First-principles data

orthorhombic Pb2CdS3 (space group Imm2, no. 44) by hybrid DFT (HSE06) => calculated band gap 1.0 eV
Cs4Rb2Zn2O5 (space group Cm) by hybrid DFT (HSE06) => calculated band gap 3.0 eV